Simulation summary

Compound, Space group, Functional, Elastic stiffness constant C11 [GPa], Elastic stiffness constant C12 [GPa], Elastic stiffness constant C13 [GPa], Elastic stiffness constant C22 [GPa], Elastic stiffness constant C23 [GPa], Elastic stiffness constant C33 [GPa]
Ca₂LaIrO₆, P2₁/c, r2SCAN, 197, 119, 85.4, 216, 67.6, 203